Within Tersoff (force field), ordered Ge0.25Si0.75 [P-4m2] (+3.6% biaxial strain in the (110) plane) is found to have an elastic strain energy of 23.02 meV atom⁻¹ and an average of the two in-plane principal stresses (tension taken as positive) of 4.793 GPa. Within Tersoff (force field), SiO2 [P6222] (-1.5% uniaxial strain along [1-100]) is found to have an elastic strain energy of 0.848 meV atom⁻¹ and a uniaxial stress (+ tensile, − compressive) of -1.246 GPa. BeO [P42/mnm] (+2.25% shear strain between [100] and [001]) was studied in Tersoff (force field), where its elastic strain energy equals 2.080 meV atom⁻¹ and its shearing stress equals 3.730 GPa. antifluorite Li2Te (+2.4% uniaxial strain along [111], other dimensions held) was studied in PET-OMAD-S+D3(BJ) (machine-learned potential), where its elastic strain energy equals 2.169 meV atom⁻¹ and its uniaxial stress (+ tensile, − compressive) equals 1.324 GPa. Within PET-OMat-S (machine-learned potential), θ-TaN [P-6m2] (+2.25% uniaxial strain along [1-100]) is found to have an elastic strain energy of 9.550 meV atom⁻¹ and a uniaxial stress (+ tensile, − compressive) of 12.24 GPa. Within PBE, ordered Si0.5Ge0.25Sn0.25 [Fmm2] (-1.5% uniaxial strain along [010]) is found to have an elastic strain energy of 1.304 meV atom⁻¹ and a uniaxial stress (+ tensile, − compressive) of -1.065 GPa. Within SevenNet-l3i5 (machine-learned potential), Ni3CdN [Pm-3m] (+1% biaxial strain in the (001) plane) is found to have an elastic strain energy of 1.435 meV atom⁻¹ and an average of the two in-plane principal stresses (tension taken as positive) of 2.044 GPa. monoclinic HfO2 [P21/c] (-1.5% biaxial strain in the (100) plane, other dimensions held) was studied in PBEsol, where its elastic strain energy equals 7.831 meV atom⁻¹ and its average of the two in-plane principal stresses (tension taken as positive) equals -7.538 GPa. wurtzite GaN [P63mc] (-1.5% biaxial strain in the (0001) plane) was studied in AM05, where its elastic strain energy equals 7.199 meV atom⁻¹ and its average of the two in-plane principal stresses (tension taken as positive) equals -6.773 GPa. Within MACE-MPA-0 (machine-learned potential), Co3NiSi4 [R3] (-1.5% uniaxial strain along [1-100]) is found to have an elastic strain energy of 2.314 meV atom⁻¹ and a uniaxial stress (+ tensile, − compressive) of -4.596 GPa. ZnSnF6 [Pm] (-1.5% biaxial strain in the (100) plane) was studied in PET-OMAD-S (machine-learned potential), where its elastic strain energy equals 2.383 meV atom⁻¹ and its average of the two in-plane principal stresses (tension taken as positive) equals -1.967 GPa. Within PET-OMat-S (machine-learned potential), SrAg4PSb [R3m] (-3% biaxial strain in the (0001) plane) is found to have an elastic strain energy of 17.77 meV atom⁻¹ and an average of the two in-plane principal stresses (tension taken as positive) of -4.441 GPa. Cu2Al3 [P-3m1] (-1% biaxial strain in the (0001) plane) was studied in EAM (force field), where its elastic strain energy equals 3.372 meV atom⁻¹ and its average of the two in-plane principal stresses (tension taken as positive) equals -3.977 GPa. Within PET-OMAD-S (machine-learned potential), ordered In0.5Al0.5Sb [P-4m2] (-2.25% biaxial strain in the (001) plane) is found to have an elastic strain energy of 6.258 meV atom⁻¹ and an average of the two in-plane principal stresses (tension taken as positive) of -1.427 GPa. ordered Sc0.5In0.5N [P3m1] (+2.4% biaxial strain in the (0001) plane) was studied in MACE-MPA-0 (machine-learned potential), where its elastic strain energy equals 10.19 meV atom⁻¹ and its average of the two in-plane principal stresses (tension taken as positive) equals 4.115 GPa. Mg3Sb2 [P-3m1] (+3% biaxial strain in the (0001) plane) was studied in LAK, where its elastic strain energy equals 15.01 meV atom⁻¹ and its average of the two in-plane principal stresses (tension taken as positive) equals 2.832 GPa.